{"formula": "orthorhombic intermetallic Sr3Mg6Zn5", "sg": "#59", "xc": "r2SCAN", "energy above hull [meV/atom]": 27, "cohesive energy [eV/atom]": 1.79, "states at Fermi level [per eV per atom]": 0.50, "unenhanced Sommerfeld coefficient [mJ/(mol K²)]": 16.4, "density [g/cm³]": 3.63}
{"formula": "tetragonal intermetallic CrNiIr2", "sg": "#139", "xc": "r2SCAN", "energy above hull [meV/atom]": 79, "cohesive energy [eV/atom]": 5.71, "states at Fermi level [per eV per atom]": 0.89, "unenhanced Sommerfeld coefficient [mJ/(mol K²)]": 8.44, "density [g/cm³]": 15.84, "formation energy with spin-orbit coupling [eV/atom]": -0.116}
{"formula": "ScZrPt2Zn2", "sg": "P-3m1", "xc": "r2SCAN", "energy above hull [meV/atom]": 91, "cohesive energy [eV/atom]": 4.88, "states at Fermi level [per eV per atom]": 0.51, "unenhanced Sommerfeld coefficient [mJ/(mol K²)]": 7.26, "density [g/cm³]": 10.75, "formation energy with spin-orbit coupling [eV/atom]": -0.867}
{"formula": "rhombohedral intermetallic YNb2Ni9", "sg": "#166", "xc": "r2SCAN", "energy above hull [meV/atom]": 67, "cohesive energy [eV/atom]": 5.14, "states at Fermi level [per eV per atom]": 0.93, "unenhanced Sommerfeld coefficient [mJ/(mol K²)]": 26.3, "density [g/cm³]": 8.63}
{"formula": "tetragonal intermetallic SrPt2Cd4", "sg": "#136", "xc": "r2SCAN", "energy above hull [meV/atom]": 0.0, "cohesive energy [eV/atom]": 3.02, "states at Fermi level [per eV per atom]": 0.32, "unenhanced Sommerfeld coefficient [mJ/(mol K²)]": 5.25, "density [g/cm³]": 10.03, "formation energy with spin-orbit coupling [eV/atom]": -0.505}
{"formula": "hexagonal intermetallic LaNiRh", "sg": "#187", "xc": "r2SCAN", "energy above hull [meV/atom]": 68, "cohesive energy [eV/atom]": 5.17, "states at Fermi level [per eV per atom]": 0.20, "unenhanced Sommerfeld coefficient [mJ/(mol K²)]": 1.44, "density [g/cm³]": 8.22}
{"formula": "HfTiN2", "sg": "R-3m", "xc": "r2SCAN", "energy above hull [meV/atom]": 41, "cohesive energy [eV/atom]": 7.05, "states at Fermi level [per eV per atom]": 0.39, "unenhanced Sommerfeld coefficient [mJ/(mol K²)]": 3.68, "density [g/cm³]": 9.95, "formation energy with spin-orbit coupling [eV/atom]": -1.888}
{"formula": "tetragonal intermetallic Mn2FeRh9", "sg": "#123", "xc": "r2SCAN", "energy above hull [meV/atom]": 20, "cohesive energy [eV/atom]": 5.19, "states at Fermi level [per eV per atom]": 0.91, "unenhanced Sommerfeld coefficient [mJ/(mol K²)]": 25.8, "density [g/cm³]": 11.08}
{"formula": "cubic intermetallic YRh2", "sg": "#227", "xc": "r2SCAN", "energy above hull [meV/atom]": 0.0, "cohesive energy [eV/atom]": 5.77, "states at Fermi level [per eV per atom]": 0.48, "unenhanced Sommerfeld coefficient [mJ/(mol K²)]": 3.36, "density [g/cm³]": 9.28}
{"formula": "monoclinic intermetallic Ag2Zn5Ga5", "sg": "#12", "xc": "r2SCAN", "energy above hull [meV/atom]": 123, "cohesive energy [eV/atom]": 2.18, "states at Fermi level [per eV per atom]": 0.28, "unenhanced Sommerfeld coefficient [mJ/(mol K²)]": 7.9, "density [g/cm³]": 7.41}
{"formula": "Sc4Mo2Al3C3", "sg": "C2/c", "xc": "r2SCAN", "energy above hull [meV/atom]": 18, "cohesive energy [eV/atom]": 5.63, "states at Fermi level [per eV per atom]": 0.41, "unenhanced Sommerfeld coefficient [mJ/(mol K²)]": 11.8, "density [g/cm³]": 4.36}
{"formula": "Ni3Rh3Pt", "sg": "R-3", "xc": "r2SCAN", "energy above hull [meV/atom]": 51, "cohesive energy [eV/atom]": 5.14, "states at Fermi level [per eV per atom]": 1.14, "unenhanced Sommerfeld coefficient [mJ/(mol K²)]": 18.76, "density [g/cm³]": 12.56, "formation energy with spin-orbit coupling [eV/atom]": -0.001}
{"formula": "orthorhombic intermetallic Au5Bi", "sg": "#65", "xc": "r2SCAN", "energy above hull [meV/atom]": 89, "cohesive energy [eV/atom]": 3.15, "states at Fermi level [per eV per atom]": 0.33, "unenhanced Sommerfeld coefficient [mJ/(mol K²)]": 4.62, "density [g/cm³]": 16.97, "formation energy with spin-orbit coupling [eV/atom]": 0.136}
{"formula": "Zr2PdGe2", "sg": "P4/mbm", "xc": "r2SCAN", "energy above hull [meV/atom]": 89, "cohesive energy [eV/atom]": 5.48, "states at Fermi level [per eV per atom]": 0.54, "unenhanced Sommerfeld coefficient [mJ/(mol K²)]": 6.35, "density [g/cm³]": 8.07}
{"formula": "TiVTe4", "sg": "C2/m", "xc": "r²SCAN+rVV10", "energy above hull [meV/atom]": 48, "cohesive energy [eV/atom]": 3.95, "states at Fermi level [per eV per atom]": 0.46, "unenhanced Sommerfeld coefficient [mJ/(mol K²)]": 6.48, "density [g/cm³]": 6.34, "formation energy with spin-orbit coupling [eV/atom]": -0.639}
{"formula": "tetragonal titanium tungsten silicide (TiW4Si10)", "sg": "#139", "xc": "r2SCAN", "energy above hull [meV/atom]": 30, "cohesive energy [eV/atom]": 5.88, "states at Fermi level [per eV per atom]": 0.17, "unenhanced Sommerfeld coefficient [mJ/(mol K²)]": 6.0, "density [g/cm³]": 8.72, "formation energy with spin-orbit coupling [eV/atom]": -0.310}
{"formula": "monoclinic rubidium thallium antimonide (Rb2TlSb2)", "sg": "#12", "xc": "r²SCAN+rVV10", "energy above hull [meV/atom]": 44, "cohesive energy [eV/atom]": 2.34, "states at Fermi level [per eV per atom]": 0.46, "unenhanced Sommerfeld coefficient [mJ/(mol K²)]": 5.45, "density [g/cm³]": 5.38, "formation energy with spin-orbit coupling [eV/atom]": -0.427}
{"formula": "cubic intermetallic CaLaCuIn", "sg": "#216", "xc": "r2SCAN", "energy above hull [meV/atom]": 113, "cohesive energy [eV/atom]": 3.41, "states at Fermi level [per eV per atom]": 0.72, "unenhanced Sommerfeld coefficient [mJ/(mol K²)]": 6.80, "density [g/cm³]": 5.51}
{"formula": "hexagonal hafnium indium phosphide (Hf5In3P)", "sg": "#193", "xc": "r2SCAN", "energy above hull [meV/atom]": 0.0, "cohesive energy [eV/atom]": 5.26, "states at Fermi level [per eV per atom]": 0.51, "unenhanced Sommerfeld coefficient [mJ/(mol K²)]": 10.80, "density [g/cm³]": 11.3, "formation energy with spin-orbit coupling [eV/atom]": -0.551}
{"formula": "NaTlMnI6", "sg": "P312", "xc": "r²SCAN+U+rVV10", "energy above hull [meV/atom]": 125, "states at Fermi level [per eV per atom]": 0.06, "unenhanced Sommerfeld coefficient [mJ/(mol K²)]": 1.17, "density [g/cm³]": 5.33, "formation energy with spin-orbit coupling [eV/atom]": -0.647}
{"formula": "tetragonal intermetallic La2Ir3PdGa4", "sg": "#115", "xc": "r2SCAN", "energy above hull [meV/atom]": 4, "cohesive energy [eV/atom]": 5.30, "states at Fermi level [per eV per atom]": 0.57, "unenhanced Sommerfeld coefficient [mJ/(mol K²)]": 13.5, "density [g/cm³]": 10.82, "formation energy with spin-orbit coupling [eV/atom]": -0.820}
{"formula": "triclinic RbMnP2Se7", "sg": "#1", "xc": "r²SCAN+rVV10", "energy above hull [meV/atom]": 34, "cohesive energy [eV/atom]": 3.25, "states at Fermi level [per eV per atom]": 0.12, "unenhanced Sommerfeld coefficient [mJ/(mol K²)]": 3.1, "density [g/cm³]": 4.21}
{"formula": "ZrCo3P2", "sg": "C2/m", "xc": "r2SCAN", "energy above hull [meV/atom]": 50, "cohesive energy [eV/atom]": 5.28, "states at Fermi level [per eV per atom]": 0.37, "unenhanced Sommerfeld coefficient [mJ/(mol K²)]": 5.22, "density [g/cm³]": 7.50}
{"formula": "tetragonal Ba4SbP2", "sg": "#122", "xc": "r²SCAN+rVV10", "energy above hull [meV/atom]": 85, "cohesive energy [eV/atom]": 3.89, "states at Fermi level [per eV per atom]": 1.00, "unenhanced Sommerfeld coefficient [mJ/(mol K²)]": 16.52, "density [g/cm³]": 4.90, "formation energy with spin-orbit coupling [eV/atom]": -1.214}
{"formula": "monoclinic silver copper chloride (Ag4CuCl7)", "sg": "#8", "xc": "r²SCAN+rVV10", "energy above hull [meV/atom]": 29, "cohesive energy [eV/atom]": 2.84, "states at Fermi level [per eV per atom]": 0.58, "unenhanced Sommerfeld coefficient [mJ/(mol K²)]": 16.3, "density [g/cm³]": 4.99}
{"formula": "tetragonal scandium nickel silicide (ScNi4Si2)", "sg": "#136", "xc": "r2SCAN", "energy above hull [meV/atom]": 41, "cohesive energy [eV/atom]": 5.23, "states at Fermi level [per eV per atom]": 0.79, "unenhanced Sommerfeld coefficient [mJ/(mol K²)]": 13.09, "density [g/cm³]": 6.38}
{"formula": "CaY3Se4", "sg": "Cmmm", "xc": "r2SCAN", "energy above hull [meV/atom]": 14, "cohesive energy [eV/atom]": 5.14, "states at Fermi level [per eV per atom]": 0.43, "unenhanced Sommerfeld coefficient [mJ/(mol K²)]": 8.08, "density [g/cm³]": 5.33}
{"formula": "tetragonal intermetallic Ti8MnCu3", "sg": "#123", "xc": "r2SCAN", "energy above hull [meV/atom]": 20, "cohesive energy [eV/atom]": 4.45, "states at Fermi level [per eV per atom]": 0.61, "unenhanced Sommerfeld coefficient [mJ/(mol K²)]": 17.3, "density [g/cm³]": 5.62}
{"formula": "PdGaSb", "sg": "P42/mmc", "xc": "r2SCAN", "energy above hull [meV/atom]": 144, "cohesive energy [eV/atom]": 3.48, "states at Fermi level [per eV per atom]": 0.37, "unenhanced Sommerfeld coefficient [mJ/(mol K²)]": 2.58, "density [g/cm³]": 7.97, "formation energy with spin-orbit coupling [eV/atom]": -0.309}
{"formula": "trigonal intermetallic Sc2ZrZn3", "sg": "#164", "xc": "r2SCAN", "energy above hull [meV/atom]": 17, "cohesive energy [eV/atom]": 3.39, "states at Fermi level [per eV per atom]": 0.65, "unenhanced Sommerfeld coefficient [mJ/(mol K²)]": 9.24, "density [g/cm³]": 5.67}
{"formula": "orthorhombic intermetallic Cu2AgZn", "sg": "#63", "xc": "r2SCAN", "energy above hull [meV/atom]": 73, "cohesive energy [eV/atom]": 3.02, "states at Fermi level [per eV per atom]": 0.25, "unenhanced Sommerfeld coefficient [mJ/(mol K²)]": 2.40, "density [g/cm³]": 9.29}
{"formula": "tetragonal intermetallic Y3ZrIr4", "sg": "#123", "xc": "r2SCAN", "energy above hull [meV/atom]": 24, "cohesive energy [eV/atom]": 6.70, "states at Fermi level [per eV per atom]": 0.41, "unenhanced Sommerfeld coefficient [mJ/(mol K²)]": 7.84, "density [g/cm³]": 12.02, "formation energy with spin-orbit coupling [eV/atom]": -0.862}